Calculated properties

PtTe2 on PtS2 by r²SCAN+rVV10 with HSE06 band edges → E$_{c}$(PtTe$_{2}$) - E$_{c}$(PtS$_{2}$) 0.186 eV